{"formula": "KIrBeH₆", "sg": "P312", "xc": "DFT (r2SCAN)", "energy above hull [meV/atom]": 40, "cohesive energy [eV/atom]": 3.15, "density [g/cm³]": 4.33, "formation energy with spin-orbit coupling [eV/atom]": -0.286}
{"formula": "TaNi₅", "sg": "P6̄2m", "xc": "RPA@r²SCAN", "formation energy [eV/atom]": -0.18}
{"formula": "Nd₂O₂S", "sg": "P3̄m1", "case": "T/K = 300", "xc": "DFT (r2SCAN)", "lattice thermal conductivity within one 100 nm grain (a) [W/(m K)]": 9.0, "lattice thermal conductivity within one 100 nm grain (b) [W/(m K)]": 9.0, "lattice thermal conductivity within one 100 nm grain (c) [W/(m K)]": 4.7}
{"formula": "Cu₃AsS₄", "sg": "P4̄3m", "case": "dilute Al impurity", "xc": "DFT (r2SCAN)", "remark": "it replaces As", "heat of solution at saturation [eV]": -0.31, "change of volume [Å³ per solute atom]": -3.3}
{"formula": "Y3Mg2Ga", "sg": "P-3m1", "xc": "DFT (r2SCAN)", "reflectance (450 nm) [%]": 55, "reflectance (550 nm) [%]": 53, "reflectance (633 nm) [%]": 53, "reflectance (650 nm) [%]": 53}
{"formula": "BaMgSn6", "sg": "P4/mmm", "xc": "DFT (r2SCAN)", "nearest neighbours (Sn–Sn) [Å]": 2.87, "nearest neighbours (Mg–Sn) [Å]": 3.19, "nearest neighbours (Ba–Sn) [Å]": 3.71}
{"formula": "Ca₂RhIr₃", "sg": "R3̄m", "xc": "DFT (r2SCAN)", "calculated band gap [eV]": 0.00}
{"formula": "V₂ZnSn₂", "sg": "Cmce", "xc": "DFT (r2SCAN)", "formation energy [eV/atom]": -0.07}
{"formula": "NiZn₂Al₆", "sg": "P31m", "case": "neutral Va_{Al} (4-fold site), 27-atom supercell", "xc": "r²SCAN+rVV10", "density of states within about 0.4 eV of the Fermi level [states/eV per atom]": 0.350}
{"formula": "Ca₂CuAgCoO₂S₂", "sg": "I4̄m2", "xc": "DFT (PBEsol)", "formation energy [eV/atom]": -1.35}
{"formula": "TaW₄Si₁₀", "sg": "I4/mmm", "xc": "DFT (r2SCAN)", "reflectance (450 nm) [%]": 52, "reflectance (550 nm) [%]": 46, "reflectance (633 nm) [%]": 44, "reflectance (650 nm) [%]": 43}
{"formula": "CaRhGa", "sg": "P4/nmm", "xc": "DFT (r2SCAN)", "bulk modulus [GPa]": 59}